Simulation summary

When PdCu2Be3 [P-3m1] is calculated with r2SCAN+rVV10, the unit cell volume is 60.60 Å³ and the number of formula units Z is 1.

We ran HISS on RbCu<sub>2</sub>VS<sub>4</sub> [Ama2] and found that its volume of the unit cell is 752.5 Å³, its number of atoms in the cell is 32 and its volume per atom is 23.52 Å³.

When Hf<sub>5</sub>VC<sub>3</sub> [C2/m] is calculated with r2SCAN, the unit cell volume (Z = 4) is 557.6 Å³.

We ran r2SCAN on Mg2VPd8 [C2/m] and found that its unit cell volume is 331.8 Å³ and its number of formula units Z is 2.

When AgCuNiSn [Pmm2] is calculated with PBEsol, the volume of the conventional unit cell (Z = 2) is 118.4 Å³.

We ran MACE-MPA-0+D3(BJ) (machine-learned potential) on Na<sub>2</sub>TaNbO<sub>6</sub> [R3m] and found that its unit-cell volume (hexagonal axes) is 379.2 Å³ and its number of formula units Z is 3.

We ran r2SCAN on CrNiB<sub>3</sub> [Cmcm] and found that its volume of the conventional unit cell is 156.4 Å³, its number of formula units Z is 4 and its volume per atom is 7.820 Å³.

We ran r2SCAN on MoGa<sub>2</sub>B [P-1] and found that its unit cell volume (16 atoms) is 218.9 Å³.